First-principles data

DSH gives C6H8N2 (space group P21/c) a calculated direct band gap of 6.308 eV. r2SCAN meta-GGA predicts that hexagonal Cu1 Zn7 (space group P-6m2) has an unscreened intraband plasma energy of 7.86 eV, a lowest volume plasmon energy Ep of 13.44 eV, a localised surface plasmon Q factor (−ε1/ε2) for 633 nm light of 0.10, a total solar absorptance of an opaque surface of 27 %, a T_lum (film thickness 10 nm) of 7 % and a hyperbolic bandwidth of 0.00 eV. MACE-MPA-0 (machine-learned potential) predicts that Cu2Pd2In3Sn (space group Pmm2) has a bulk modulus B of 73 GPa. r2SCAN meta-GGA predicts that the (0001) surface of Sr3GeN3 (space group R-3) (ending in 3 Sr over Ge) has a surface energy σ of 0.70 J m-2. r2SCAN meta-GGA gives La2MgGa3 (space group Fmmm) an average net Bader charge per La atom of 1.33 e, an average net Bader charge per Mg atom of 1.21 e and an average net Bader charge per Ga atom of -1.29 e. r2SCAN+U gives rhombohedral Ca3 Co1 O6 Sc1 (space group R-3c) a me* (∥ ab) of 7.7 m₀ and a c-axis electron effective mass of 7.2 m₀. r2SCAN meta-GGA gives C(O)-Cl(O) in beta-gallium oxide (space group C2/m) a (+1/-1) transition level above the valence band of 2.32 eV. r2SCAN meta-GGA gives orthorhombic Ba1 Ga1 Mg2 (space group Cmcm) a DOS at the Fermi level of 0.58 per eV per atom.